formula	space group	functional	remark	result
Fe-Pd-Co-Pt compound FePd4Co3Pt	No. 8	HSE06	another spin order may be lower	total spin moment 11.74 μB per formula unit
manganese iron oxide (MnFeO3)	No. 161	GGA-PBEsol	not the ground state	net moment m per formula unit 7.00 Bohr magnetons
titanium tungsten molybdenum nitride (Ti30WMo6N39)	No. 143	r²SCAN	-	total spin moment per formula unit 0.00 μB
CuU3O10	P-1	r²SCAN	-	total spin moment per formula unit 0.00 μB
TlGa4AsP4	No. 160	r2SCAN+rVV10	-	net magnetic moment 0.00 μB per formula unit
thallium mercury telluride (Tl2Hg3Te4)	No. 4	r2SCAN+rVV10	-	total magnetic moment 0.00 μB/formula unit
copper aluminum arsenide (Cu3AlAs2)	No. 39	r2SCAN+rVV10	-	total magnetization 0.00 μB per formula unit
molybdenum manganese arsenide (MoMn3As3)	No. 12	r2SCAN+rVV10	-	total magnetic moment 0.00 μB per formula unit
MnFePt6	P4/mmm	AM05	-	total spin moment 8.70 μB/formula unit
NaSc2HfO2N2	No. 166	r2SCAN+rVV10	-	magnetic moment 0.00 μB/formula unit
Ni2PtSi	I4/mcm	r²SCAN	-	magnetic moment 0.00 μB per formula unit
sodium hafnium tantalum nitride (Na6Hf6Ta15N28)	No. 147	r²SCAN	-	magnetic moment 0.00 μB per formula unit
Fe-Pt compound FePt3	No. 123	PBEsol+SOC	-	total magnetic moment per formula unit 0.00 μB
lithium nitride (LiN2)	No. 194	r2SCAN+rVV10	-	net moment m per formula unit 0.00 Bohr magnetons
barium tungsten molybdenum nitride (Ba8W7MoN24)	No. 1	HSE06	-	net moment 0.00 μB/formula unit
Zr8O3N2	No. 166	r²SCAN	-	net magnetic moment 0.00 μB/formula unit
Th2N2Se	No. 164	r²SCAN	-	total magnetic moment 0.00 μB per formula unit
barium strontium chromium oxide (BaSrCr4O8)	No. 162	LDA	another spin order may be lower	magnetic moment 12.00 μB per formula unit
Y-Pd-Ga compound YPd3Ga2	No. 194	r²SCAN	-	net moment 0.00 μB/formula unit
BiPdAuO4	C2/c	GGA-PBE	-	total magnetic moment per formula unit 0.00 μB
La-Rh-Ga compound La2Rh3Ga	No. 166	r²SCAN	-	total magnetic moment 0.00 μB per formula unit
copper iron oxide (Cu2FeO4)	No. 74	r2SCAN+U+rVV10	-	total magnetic moment per formula unit 0.00 μB
Sr3Cu2Fe2O5S2	No. 139	r²SCAN	-	magnetic moment per formula unit 0.00 μB
Ba8Ta14WTcO48	P312	r²SCAN	the magnetic order is undecided	magnetic moment 3.00 μB per formula unit